When holes in Li2BaMg2Ge2 [R-3m] is calculated with HSE06+SOC, the absolute Seebeck coefficient S(T = 300 K) at doping level N = 1e+18 cm⁻³ is -54 uV/K, the absolute Seebeck coefficient S(T = 300 K) at doping level N = 1e+19 cm⁻³ is -39 uV/K, the absolute Seebeck coefficient S(T = 300 K) at doping level N = 1e+20 cm⁻³ is 75 uV/K and the absolute Seebeck coefficient S(T = 300 K) at doping level N = 1e+21 cm⁻³ is 20 uV/K.
We ran r2SCAN with HSE06 band edges on interstitial H in MgBeO2 [Pna21] and found that its (+/-) thermodynamic transition level above the valence band edge is 4.59 eV and its (+/-) thermodynamic transition level below the conduction band edge is 1.96 eV.
We ran r2SCAN+rVV10 shifted to the HSE06 gap on Rb<sub>3</sub>KAg<sub>2</sub>Sb<sub>2</sub> [Pm] and found that its calculated onset energy in excess of the band gap E<sub>g</sub> is 0.50 eV, its threshold energy for direct absorption of 10 per micrometer is 2.43 eV, its absorption coefficient at 589 nm from direct transitions is 0.52 per μm and its theoretical maximum power conversion efficiency of a 0.5 μm thick solar cell from direct absorption is 16.7 %.
We ran r²SCAN on SrNi<sub>5</sub>As<sub>3</sub> [Cmcm] and found that its reflectance at 450 nm is 43 %, its reflectance at 550 nm is 54 %, its reflectance at 633 nm is 59 % and its reflectance at 650 nm is 58 %.